DFT results

We ran r2SCAN on NaLi4F6 (Cmcm) and found that its Na-site Vzz is 0.40 ×10²¹ V/m², its asymmetry parameter of the electric field gradient at Na is 0.85, its Na quadrupolar coupling magnitude is 1.01 MHz and its frequency of the uppermost Na NQR line is 0.564 MHz.
When FrSrAs (P4/nmm) is calculated with r²SCAN+rVV10, the Fr-site Vzz is -6.29 ×10²¹ V/m², the asymmetry parameter of the electric field gradient at Fr is 0.00, the Sr-site Vzz is 4.47 ×10²¹ V/m², the asymmetry parameter of the electric field gradient at Sr is 0.00, the Sr quadrupolar coupling magnitude is 33.0 MHz and the frequency of the uppermost Sr NQR line is 5.49 MHz.
When TaNb2C2 (R-3m) is calculated with r2SCAN, the Ta-site Vzz is -5.38 ×10²¹ V/m², the asymmetry parameter of the electric field gradient at Ta is 0.00, the Ta quadrupolar coupling magnitude is 412 MHz, the frequency of the uppermost Ta NQR line is 88.3 MHz, the Nb-site Vzz is -1.70 ×10²¹ V/m² and the asymmetry parameter of the electric field gradient at Nb is 0.00.
When LiAcSnSe3 (P21/m) is calculated with r²SCAN+rVV10, the Sn-site Vzz is -8.19 ×10²¹ V/m² and the asymmetry parameter of the electric field gradient at Sn is 0.07.
We ran r2SCAN on HfTi2Rh3 (P4/mmm) and found that its Hf-site Vzz is -16.0 ×10²¹ V/m², its asymmetry parameter of the electric field gradient at Hf is 0.00, its Hf quadrupolar coupling magnitude is 1303 MHz, its frequency of the uppermost Hf NQR line is 279 MHz, its Ti-site Vzz is 0.93 ×10²¹ V/m² and its asymmetry parameter of the electric field gradient at Ti is 0.00.
We ran r2SCAN on Ca3NiC4 (C2/m) and found that its Ni-site Vzz is -6.11 ×10²¹ V/m², its asymmetry parameter of the electric field gradient at Ni is 0.19, its Ni quadrupolar coupling magnitude is 23.9 MHz and its frequency of the uppermost Ni NQR line is 12.0 MHz.
We ran r2SCAN on Ag3HfF8 (Pm-3m) and found that its Ag-site Vzz is -8.35 ×10²¹ V/m², its asymmetry parameter of the electric field gradient at Ag is 0.00, its Hf-site Vzz is 0.00 ×10²¹ V/m², its F-site Vzz is 4.18 ×10²¹ V/m² and its asymmetry parameter of the electric field gradient at F is 0.00.
When PdBi2 (I4/mmm) is calculated with r²SCAN+rVV10, the Pd-site Vzz is -1.84 ×10²¹ V/m², the asymmetry parameter of the electric field gradient at Pd is 0.00, the Pd quadrupolar coupling magnitude is 29.3 MHz, the frequency of the uppermost Pd NQR line is 8.79 MHz, the Bi-site Vzz is 1.63 ×10²¹ V/m² and the asymmetry parameter of the electric field gradient at Bi is 0.00.
When KBr4 (P-1) is calculated with r²SCAN+rVV10, the K-site Vzz is 1.27 ×10²¹ V/m², the asymmetry parameter of the electric field gradient at K is 0.52, the K quadrupolar coupling magnitude is 1.84 MHz and the frequency of the uppermost K NQR line is 0.963 MHz.
We ran r2SCAN on Li3AsO4 (Pmn21) and found that its As-site Vzz is 0.33 ×10²¹ V/m², its asymmetry parameter of the electric field gradient at As is 0.93, its As quadrupolar coupling magnitude is 2.49 MHz and its frequency of the uppermost As NQR line is 1.41 MHz.
We ran r²SCAN+rVV10 on Rb2HgTeS (P21/m) and found that its Te-site Vzz is 31.6 ×10²¹ V/m², its asymmetry parameter of the electric field gradient at Te is 1, its S-site Vzz is 15.4 ×10²¹ V/m², its asymmetry parameter of the electric field gradient at S is 0.28, its S quadrupolar coupling magnitude is 25.9 MHz and its frequency of the uppermost S NQR line is 13.1 MHz.
We ran r²SCAN+rVV10 on Tl2AgMgBr5 (Cmc21) and found that its Ag-site Vzz is 9.86 ×10²¹ V/m², its asymmetry parameter of the electric field gradient at Ag is 0.70, its Mg-site Vzz is 0.36 ×10²¹ V/m², its asymmetry parameter of the electric field gradient at Mg is 0.34, its Mg quadrupolar coupling magnitude is 1.75 MHz and its frequency of the uppermost Mg NQR line is 0.513 MHz.
When Sr2CaBiO6 (C2/m) is calculated with r2SCAN, the Sr-site Vzz is -4.69 ×10²¹ V/m², the asymmetry parameter of the electric field gradient at Sr is 0.42, the Sr quadrupolar coupling magnitude is 34.6 MHz, the frequency of the uppermost Sr NQR line is 5.68 MHz, the Ca-site Vzz is -1.24 ×10²¹ V/m² and the asymmetry parameter of the electric field gradient at Ca is 0.69.
We ran r2SCAN on Hf2S (P-3m1) and found that its Hf-site Vzz is -1.04 ×10²¹ V/m², its asymmetry parameter of the electric field gradient at Hf is 0.00, its Hf quadrupolar coupling magnitude is 84.5 MHz, its frequency of the uppermost Hf NQR line is 18.1 MHz, its S-site Vzz is 0.54 ×10²¹ V/m² and its asymmetry parameter of the electric field gradient at S is 0.00.
We ran r2SCAN on SrCaMg30O32 (P4/mmm) and found that its Sr-site Vzz is 0.83 ×10²¹ V/m², its asymmetry parameter of the electric field gradient at Sr is 0.00, its Sr quadrupolar coupling magnitude is 6.10 MHz, its frequency of the uppermost Sr NQR line is 1.02 MHz, its Ca-site Vzz is 0.83 ×10²¹ V/m² and its asymmetry parameter of the electric field gradient at Ca is 0.00.
We ran r2SCAN on NbMoGaC (P63mc) and found that its Nb-site Vzz is 3.73 ×10²¹ V/m², its asymmetry parameter of the electric field gradient at Nb is 0.00, its Nb quadrupolar coupling magnitude is 28.9 MHz, its frequency of the uppermost Nb NQR line is 4.82 MHz, its Mo-site Vzz is -0.60 ×10²¹ V/m² and its asymmetry parameter of the electric field gradient at Mo is 0.00.
We ran r²SCAN+rVV10 on SrAl2Te4 (P4/nbm) and found that its Sr-site Vzz is 1.94 ×10²¹ V/m², its asymmetry parameter of the electric field gradient at Sr is 0.00, its Sr quadrupolar coupling magnitude is 14.3 MHz, its frequency of the uppermost Sr NQR line is 2.38 MHz, its Te-site Vzz is -24.1 ×10²¹ V/m² and its asymmetry parameter of the electric field gradient at Te is 0.45.
When ScZr14Nb (Amm2) is calculated with r2SCAN, the Sc-site Vzz is -0.83 ×10²¹ V/m², the asymmetry parameter of the electric field gradient at Sc is 0.08, the Sc quadrupolar coupling magnitude is 4.43 MHz, the frequency of the uppermost Sc NQR line is 0.948 MHz, the Nb-site Vzz is -1.16 ×10²¹ V/m² and the asymmetry parameter of the electric field gradient at Nb is 0.92.
We ran r2SCAN on ZrRhP (Pnma) and found that its P-site Vzz is 2.73 ×10²¹ V/m² and its asymmetry parameter of the electric field gradient at P is 0.09.
When La6Mg2FeCo (R3m) is calculated with r2SCAN, the Fe-site Vzz is -1.53 ×10²¹ V/m², the asymmetry parameter of the electric field gradient at Fe is 0.01, the Co-site Vzz is 0.27 ×10²¹ V/m², the asymmetry parameter of the electric field gradient at Co is 0.06, the Co quadrupolar coupling magnitude is 2.70 MHz and the frequency of the uppermost Co NQR line is 0.577 MHz.
We ran r2SCAN on La3NiGa3Sn2 (P-62m) and found that its Sn-site Vzz is -22.6 ×10²¹ V/m² and its asymmetry parameter of the electric field gradient at Sn is 0.00.
When AlB2-type CrB2 is calculated with r2SCAN, the Cr-site Vzz is -2.00 ×10²¹ V/m², the asymmetry parameter of the electric field gradient at Cr is 0.02, the Cr quadrupolar coupling magnitude is 7.25 MHz, the frequency of the uppermost Cr NQR line is 3.62 MHz, the B-site Vzz is 0.55 ×10²¹ V/m² and the asymmetry parameter of the electric field gradient at B is 0.15.
When V5Sb4 (I4/m) is calculated with r2SCAN, the Sb-site Vzz is -15.6 ×10²¹ V/m², the asymmetry parameter of the electric field gradient at Sb is 0.00, the Sb quadrupolar coupling magnitude is 205 MHz and the frequency of the uppermost Sb NQR line is 61.5 MHz.
We ran r2SCAN on Li3Sn2Cl7 (Cmc21) and found that its Sn-site Vzz is -8.67 ×10²¹ V/m² and its asymmetry parameter of the electric field gradient at Sn is 0.16.
We ran r²SCAN+U on NaYCoWO6 (P21) and found that its Na-site Vzz is -0.73 ×10²¹ V/m², its asymmetry parameter of the electric field gradient at Na is 0.63, its Na quadrupolar coupling magnitude is 1.84 MHz, its frequency of the uppermost Na NQR line is 0.979 MHz, its Y-site Vzz is -5.73 ×10²¹ V/m² and its asymmetry parameter of the electric field gradient at Y is 0.48.
We ran r2SCAN on CrNi2Rh (P4/mmm) and found that its Cr-site Vzz is 1.12 ×10²¹ V/m², its asymmetry parameter of the electric field gradient at Cr is 0.00, its Cr quadrupolar coupling magnitude is 4.07 MHz, its frequency of the uppermost Cr NQR line is 2.04 MHz, its Ni-site Vzz is -1.90 ×10²¹ V/m² and its asymmetry parameter of the electric field gradient at Ni is 0.43.
When Pd12Zn3In (P4/mmm) is calculated with r2SCAN, the In-site Vzz is 0.21 ×10²¹ V/m², the asymmetry parameter of the electric field gradient at In is 0.00, the In quadrupolar coupling magnitude is 4.00 MHz and the frequency of the uppermost In NQR line is 0.666 MHz.
When C15H15O2RuS (P-1) is calculated with r²SCAN+rVV10, the Ru-site Vzz is 11.4 ×10²¹ V/m², the asymmetry parameter of the electric field gradient at Ru is 0.88, the Ru quadrupolar coupling magnitude is 127 MHz, the frequency of the uppermost Ru NQR line is 34.3 MHz, the S-site Vzz is 15.9 ×10²¹ V/m² and the asymmetry parameter of the electric field gradient at S is 0.53.
We ran r2SCAN on Ca3WO6 (R-3) and found that its Ca-site Vzz is -1.91 ×10²¹ V/m², its asymmetry parameter of the electric field gradient at Ca is 0.24, its Ca quadrupolar coupling magnitude is 1.89 MHz and its frequency of the uppermost Ca NQR line is 0.402 MHz.
When Ag2CuPO4 (P1) is calculated with r2SCAN, the Cu-site Vzz is 2.02 ×10²¹ V/m², the asymmetry parameter of the electric field gradient at Cu is 0.55, the Cu quadrupolar coupling magnitude is 10.7 MHz, the frequency of the uppermost Cu NQR line is 5.64 MHz, the P-site Vzz is -1.40 ×10²¹ V/m² and the asymmetry parameter of the electric field gradient at P is 0.99.
When ScTaRh2Bi2 (Pmn21) is calculated with r2SCAN, the Sc-site Vzz is 1.33 ×10²¹ V/m², the asymmetry parameter of the electric field gradient at Sc is 0.12, the Sc quadrupolar coupling magnitude is 7.09 MHz, the frequency of the uppermost Sc NQR line is 1.52 MHz, the Ta-site Vzz is -2.58 ×10²¹ V/m² and the asymmetry parameter of the electric field gradient at Ta is 0.90.
When C14H13NO (Pc) is calculated with r²SCAN+rVV10, the O-site Vzz is 14.2 ×10²¹ V/m², the asymmetry parameter of the electric field gradient at O is 0.70, the O quadrupolar coupling magnitude is 8.79 MHz, the frequency of the uppermost O NQR line is 2.45 MHz, the N-site Vzz is -7.57 ×10²¹ V/m² and the asymmetry parameter of the electric field gradient at N is 0.29.